r²SCAN+U gives CeTh₂O₆ [P3̄m1] a magnetic moment per formula unit of 0.00 μB. r2SCAN meta-GGA gives K2AuHg [P21/m] a magnetic moment of 0.00 μB/formula unit. optB88-vdW gives WVO4 [I-4m2] (remark: another spin order may be lower) a net magnetic moment of 2.50 μB/formula unit. GGA-PBEsol predicts that Mn₃ZnO₄ [P4̄3m] (remark: not the ground state) has a magnetic moment of 14.94 μB/formula unit. v2-sregTM predicts that LiMn₂Rh₃ [P4/mmm] (remark: another spin order may be lower) has a total magnetic moment of 7.34 μB/formula unit. GGA-PBEsol gives Tl2InVF6 [Fm-3m] (remark: another spin order may be lower) a magnetic moment of 2.0 μB/formula unit. r²SCANh gives Lu₂W₃O₁₂ (lutetium tungstate) [Pba2] a total magnetic moment per formula unit of 0.00 Bohr magnetons. r2SCAN meta-GGA gives NaAgIn₂S₄ [Imma] a total spin moment per formula unit of 0.00 μB.